Computed values

We ran r2SCAN+rVV10 on Ba2SrI6 (space group Immm) and found that its volume of the unit cell (Z = 2) is 814.1 Å³ and its volume per atom is 45.23 Å³.
When CdHg3Te4 (space group I-42m) is calculated with optB88-vdW, the unit cell volume is 582.9 Å³ and the number of formula units Z is 2.
We ran r²SCAN on Cu₄FeS₄ (space group I4̄2m) and found that its unit-cell volume (Z = 2) is 299.5 Å³ and its volume per atom is 16.64 Å³.
We ran GGA-PBEsol on Co₇Ru₅ (space group P3m1) and found that its unit cell volume is 141.2 Å³, its number of atoms in the cell is 12 and its volume per atom is 11.77 Å³.
We ran GGA-PBEsol on O₅VW (space group I4mm) and found that its unit cell volume is 231.0 Å³ and its number of atoms in the cell is 14.
When Pt2Cu3 (space group R-3m) is calculated with SevenNet-l3i5 (machine-learned potential), the unit cell volume (hexagonal axes, Z = 3) is 204.3 Å³.
When Ba₂CdS₄Sr (space group P2/m) is calculated with MS-B86bl, the cell volume V (8 atoms) is 232.0 Å³.
When Al₃BGaN₅ (space group R3m) is calculated with HSE, the unit cell volume (hexagonal axes, Z = 3) is 290.9 Å³.
We ran r²SCAN on BiLiS (space group P2₁/m) and found that its volume of the conventional unit cell is 149.3 Å³ and its number of formula units Z is 2.
When Ba2MgZn3Si4 (space group P-4m2) is calculated with r²SCAN, the cell volume V (10 atoms) is 213.5 Å³.
We ran r²SCAN on GdZn3 (space group Cmcm) and found that its cell volume is 293.0 Å³ and its number of atoms in the cell is 16.
We ran HSE on Mg₂O₆RuTl (space group R3) and found that its cell volume V (hexagonal axes) is 333.9 Å³ and its number of atoms in the cell is 30.
We ran BEEF-vdW on GePb₄Sn₃ (space group P2) and found that its volume of the unit cell (8 atoms) is 319.2 Å³.
When Al₂NiPtZr₈ (space group P422) is calculated with SevenNet-l3i5 (machine-learned potential), the unit-cell volume is 244.5 Å³ and the number of atoms in the cell is 12.
We ran r²SCAN on Au₂Ca₂O₈Sr₃ (space group Fmmm) and found that its unit cell volume (Z = 4) is 856.8 Å³ and its volume per atom is 14.28 Å³.
We ran r2SCAN+rVV10 on Si(OH)F3 (space group Pc) and found that its volume of the unit cell (12 atoms) is 110.6 Å³.
We ran HSE03 on Al₂AsIn₂N₃ (space group Pmm2) and found that its cell volume (8 atoms) is 122.3 Å³ and its volume per atom is 15.29 Å³.
We ran HSE on AuMgZn₂ (space group I4/mmm) and found that its cell volume V is 128.4 Å³ and its number of atoms in the cell is 8.
When AlLa₂O₆Ru (space group Fm3̄m) is calculated with MACE-MPA-0 (machine-learned potential), the unit cell volume is 474.6 Å³, the number of formula units Z is 4 and the volume per atom is 11.86 Å³.
When Ag₂AuBr₈Sr (space group P2/m) is calculated with r2SCAN+rVV10, the unit cell volume (Z = 1) is 369.0 Å³ and the volume per atom is 30.75 Å³.
When Ir₂SnZn (space group I4/mmm) is calculated with r²SCAN, the unit cell volume (8 atoms) is 122.1 Å³.
We ran rigid-ion Morse (force field) on O₈SnTi₃ (space group Immm) and found that its volume of the conventional unit cell (Z = 2) is 260.2 Å³ and its volume per atom is 10.84 Å³.
We ran r2SCAN+rVV10 on B5AsP4 (space group C2221) and found that its cell volume (Z = 4) is 480.0 Å³.
When N₃Ta₂Ti₂ (space group Fmmm) is calculated with PET-OMat-S (machine-learned potential), the conventional cell volume is 318.3 Å³, the number of atoms in the cell is 28 and the volume per atom is 11.37 Å³.